DFT results

Crystal; Space group; System; Method; HSE06 Boltzmann-transport mean phonon thermal conductivity at 300 K with mass substitution on one element [W/m·K]; κ_L along the highest-κ_L direction with one element's mass modified (BTE, HSE06, 300 K) [W/m·K]; Lattice thermal conductivity along the least conductive direction at 300 K (BTE, HSE06, atomic mass of one element changed) [W/m·K]; Ratio of maximum to minimum directional lattice thermal conductivity at 300 K from the Boltzmann transport equation with HSE06 and a modified atomic mass for one element; Mean lattice thermal conductivity κ_l at 300 K from HSE06 Boltzmann transport, with all elements monoisotopic and one assigned a different mass [W/m·K]; Average phonon linewidth-to-frequency ratio at 300 K from the HSE06 Boltzmann transport equation with the mass of one element altered [%]
MgZn4O5; Cmc21; temperature: 300, mass of: Mg, mass: 65.4; Boltzmann equation in the hybrid HSE06, with Mg's mass set to 65.4; 43.18; 49.46; 37.16; 1.33; 47.42; 0.84